{"compound": "FNa5O16Pr4Si4", "space_group": "I-4, tetragonal", "system": "substitutional nitrogen impurity at the oxygen site, Wyckoff position 8g (0.05, 0.18, 0.22), chemical potential limit giving the lowest defect formation energy", "method": "r²SCAN with HSE06 band edges", "formation energy with Fermi level in mid gap [eV]": 1.68}
{"compound": "wolframite-type MgWO4", "space_group": "P2/c", "system": "temperature: 300, grain: 20, mass of: Mg, mass: 114.8", "method": "Boltzmann equation in r²SCAN, with Mg's mass set to 114.8", "mean lattice thermal conductivity at 300 K by the Boltzmann equation in r2SCAN, with one element's mass changed [W/(m K)]": 7.24, "lattice thermal conductivity in its best direction at 300 K by the Boltzmann equation in r2SCAN, with one element's mass changed [W/(m K)]": 10.31, "lattice thermal conductivity in its worst direction at 300 K by the Boltzmann equation in r2SCAN, with one element's mass changed [W/(m K)]": 4.81, "ratio of the best direction's lattice thermal conductivity to the worst's at 300 K by the Boltzmann equation in r2SCAN, with one element's mass changed": 2.14, "mean lattice thermal conductivity with one isotope of each element at 300 K by the Boltzmann equation in r2SCAN, with one element's mass changed [W/(m K)]": 7.39, "mean width of the phonons, as a share of their frequency, at 300 K by the Boltzmann equation in r2SCAN, with one element's mass changed [%]": 1.60}
{"compound": "In3GaP3Sb", "space_group": "Pmm2", "method": "LDA", "calculated band gap [eV]": 0.00}
{"compound": "In8MgNi6", "space_group": "R-3, rhombohedral", "method": "r²SCAN", "mean interband ε2 from 800 to 2500 nm": 18}